First-principles data

With DFT-r2SCAN, we obtain for Mg3IrIn in No. 11 an EFG tensor eigenvalue V_zz for In of -8.98 ×10²¹ V/m², a quadrupole asymmetry parameter for indium of 0.47, an abs(C_Q) for In of 168 MHz and a highest In NQR frequency of 27.4 MHz.
With DFT-r2SCAN, we obtain for Ni2MnGa in C2/m a magnetization of 1.12 T and a P(E_F) of 13 %. Measurements on Ni2MnGa (Heusler, Fm-3m) find a saturation magnetisation of 0.603 T (290 K).
Calculations on an Au atom occupying a Ta lattice site (Au_Ta) in B-Ta2O5 in No. 15 with r2SCAN with HSE06 band edges yield an emission FWHM at room temperature for electron capture in charge state -1 of 0.70 eV.
With r2SCAN+U, we obtain for Mn2P4O13 in P21/c a ratio of bulk to shear moduli (K/G) of 1.25, a P-wave velocity V_P of 5.86 km s⁻¹, a shear sound velocity of 3.64 km s⁻¹, an average sound velocity of 4.01 km s⁻¹, a θ_Debye of 517 K and a minimum phonon thermal conductivity of 1.4 W/m·K.
Calculations on Hf2PtSi2 in P4/mbm with DFT-r2SCAN yield a DOS at E_F with SOC of 0.44 per eV per atom and a cohesive energy including spin-orbit coupling of 6.28 eV per atom.
With HSE03, we obtain for Ta7Ir in No. 139 a lowest zone-center optical phonon frequency (negative if imaginary) of 109.8 1/cm.
With DFT-r2SCAN, we obtain for Th4Sb3Te in No. 65 a total magnetic moment per atom of 0.00 μB per atom.
Calculations on CuO in P42/m with r2SCAN+U yield a B_0 of 179 GPa.